Computed values

formula  symmetry  theory  remark  result
AuClIn$_2$S$_3$  R$\bar{3}$m  r2SCAN+SOC  -  spin-splitting energy ΔE (VB) 0.00 meV; VB spin-splitting coefficient α 0.00 eV Å; conduction-band spin splitting 0.00 meV; conduction-band spin-splitting coefficient α 0.00 eV Å
amorphous Hf58La21Si21 oxide  -  r2SCAN+rVV10  a learned potential made the glass; this method failed its lab check; its conductivities tend to be low  harmonic (Allen-Feldman) thermal conductivity at 100 K 0.366 W/mK; harmonic (Allen-Feldman) thermal conductivity at 150 K 0.498 W/mK; harmonic (Allen-Feldman) thermal conductivity at 200 K 0.595 W/mK; harmonic (Allen-Feldman) thermal conductivity at 250 K 0.665 W/mK; harmonic (Allen-Feldman) thermal conductivity at 400 K 0.778 W/mK; harmonic (Allen-Feldman) thermal conductivity at 500 K 0.814 W/mK